Calculated properties

compound, symmetry, functional, remark, result, experimental value
monoclinic Mn4SrO8, "P21/c, monoclinic", DFT-r2SCAN, the magnetic order is undecided, highest magnetic moment on any atom 3.17 Bohr magnetons; saturation magnetic polarisation J_s 0.232 T; energy of the lowest non-ferromagnetic order relative to the ferromagnetic state -33 meV per magnetic atom, -
tetragonal Ni2Fe5, "I4/mmm, tetragonal", DFT-r2SCAN, -, highest magnetic moment on any atom 3.00 Bohr magnetons; saturation magnetic polarisation J_s 2.28 T; absolute value of the spin polarization at E_F 75 %; energy of the lowest non-ferromagnetic order relative to the ferromagnetic state 53 meV per magnetic atom, -
tetragonal Co5ScSi2, "P4/mmm, tetragonal", DFT-PBEsol, -, highest magnetic moment on any atom 1.23 Bohr magnetons; saturation magnetic polarisation J_s 0.00 T; absolute value of the spin polarization at E_F 0.00 %; energy of the lowest non-ferromagnetic order relative to the ferromagnetic state -22 meV per magnetic atom, -
Lu2NiRhO6, P21/c, r2SCAN+U, -, highest magnetic moment on any atom 1.61 Bohr magnetons; saturation magnetic polarisation J_s 0.107 T; absolute value of the spin polarization at E_F 100 %; energy of the lowest non-ferromagnetic order relative to the ferromagnetic state 23 meV per magnetic atom, -
CaMnHf2Se6, C2/m, DFT-r2SCAN, the magnetic order is undecided, highest magnetic moment on any atom 4.42 Bohr magnetons; saturation magnetic polarisation J_s 0.07 T; energy of the lowest non-ferromagnetic order relative to the ferromagnetic state -7 meV per magnetic atom, -
tetragonal PtNiFe2, "P4/mmm, tetragonal", DFT-r2SCAN, -, highest magnetic moment on any atom 3.13 Bohr magnetons; saturation magnetic polarisation J_s 1.65 T; absolute value of the spin polarization at E_F 56 %; energy of the lowest non-ferromagnetic order relative to the ferromagnetic state 8 meV per magnetic atom, "PtNiFe2 (L1_0, P4/mmm): saturation magnetisation = 1.66 T (film on MgO, nominal 25 at.% Ni, SQUID magnetometry)"
tetragonal Mo2VO6, "P42/mnm, tetragonal", r2SCAN+rVV10, -, highest magnetic moment on any atom 1.12 Bohr magnetons; saturation magnetic polarisation J_s 0.00 T; absolute value of the spin polarization at E_F 0.00 %; energy of the lowest non-ferromagnetic order relative to the ferromagnetic state -20 meV per magnetic atom, -
tetragonal Sr8K, "I4/mmm, tetragonal", DFT-r2SCAN, the magnetic order is undecided, highest magnetic moment on any atom 0.08 Bohr magnetons; saturation magnetic polarisation J_s 0.04 T; absolute value of the spin polarization at E_F 7 %, -